Formula & Space group & System & Method & Remark & Result \\
\hline
In₄Ga₃AlP₈ & #6 & neutral v_P (site 4 of 8), 32-atom cell, μ_i = μ_i(pure element) & HSE06 & doubtful: it includes the strain energy of another functional's geometry & E_form 2.86 eV \\
Ga₄GeSb₂Te (101) surface & #121 & - & r2SCAN+rVV10 & - & E_surf 0.77 J/m^2 \\
BaPbZr2O6 & Imm2 & - & AM05 & - & computed VBM–CBM gap 3.42 eV \\
B8O & P21/m & - & r2SCAN & - & m_e*[010] 0.89 m0; electron m* at 2° relative to the a axis 1.3 m0; electron mass 2° off the ab-plane normal 34 m0 \\
Ni₂FeTaO₆ & #146 & - & r2SCAN+U and HSE06 & - & strongest IR peak position 386 cm^-1; band strength A of the most intense IR absorption 1560 km/mol; infrared intensity sum 9842 km/mol; highest polar LO phonon frequency 790 cm^-1 \\
Mg2Ir3Sn2 & R-3m & 193Ir Mössbauer spectrum & r2SCAN & - & mean IS (vs. metallic Ir) -0.57 mm/s \\
CsKNa₂Te₂ & #119 & - & MACE-MPA-0 (machine-learned potential) & - & formation enthalpy -1.02 eV/atom \\
YScPtAu & F-43m & - & r2SCAN & - & Fermi-level DOS including spin-orbit effects 0.54 per eV per atom \\
Ag₃O & #162 & - & r2SCAN & - & electronic density of states at the Fermi level N(E_F) 0.14 per eV per atom \\
AcCo₂PaO₆ & #148 & - & r2SCAN+U & - & density-of-states mass of conduction electrons 2.7 m0; effective density of states in the conduction band at 300 K 1.1e+20 cm^-3; energy separation to the next conduction band of the same spin 0.21 eV; energy of the opposite-spin conduction band minimum above the CBM 0.23 eV; hole effective mass m_h* 3.0 m0; hole density-of-states effective mass 3.0 m0 \\
Hg₂GaBr & #11 & - & r2SCAN+rVV10 & - & electronic density of states at the Fermi level N(E_F) 0.13 per eV per atom \\
CaAg₄P₂ & #166 & - & r2SCAN & - & Drude plasma frequency 1.41 eV; root-mean-square Fermi velocity 4.34 ×10⁵ m/s; ρ·λ 113 ×10⁻¹⁶ Ω m²; plasma frequency along the direction where it is lowest 1.36 eV; maximum plasma energy ħω_p 1.44 eV; resistivity–mean free path product along the best axis 104 ×10⁻¹⁶ Ω m² \\
C28H28Br2N4O10Zn & P-1 & - & r2SCAN+rVV10 & - & formation enthalpy -0.35 eV/atom \\
RbPd2Te3 & R-3m & - & r2SCAN+rVV10 & - & zz component of the Rb electric-field-gradient tensor in its principal axis system -2.22 ×10²¹ V/m²; asymmetry parameter η of the Rb EFG tensor 0.00; absolute value of eQV_zz/h at the rubidium nucleus 7.16 MHz; max. NQR freq. (Rb) 3.58 MHz; zz component of the Te electric-field-gradient tensor in its principal axis system -12.0 ×10²¹ V/m²; asymmetry parameter η of the Te EFG tensor 0.40 \\
Ba₂Au₂Sn & #71 & +1.5% biaxial strain parallel to (100) & r2SCAN & - & first-shell Ba bond distance (max.) 4.198 Å; strain perpendicular to the (100) plane -1.352 % \\
HfNi4Si2 & P42/mnm & - & r2SCAN & - & ρλ along the worst axis 16.5 ×10⁻¹⁶ Ω m² \\